Simulation summary

r2SCAN meta-GGA run on T-YNbO₄ finished: unit-cell volume (Z = 4) = 296.8 Å³, volume per atom = 12.37 Å³
DFT (PBEsol) run on Na₄GaI₂Cl₃ in Cm, #8 finished: unit-cell volume (20 atoms) = 537.9 Å³, volume per atom = 26.89 Å³
PBE+D3(BJ) run on MgZnO2 in P3m1 finished: unit-cell volume = 47.89 Å³, number of atoms in the cell = 4, volume per atom = 11.97 Å³
BEEF-vdW run on LuSeH in P6̄m2, #187 finished: unit-cell volume (3 atoms) = 47.88 Å³, volume per atom = 15.96 Å³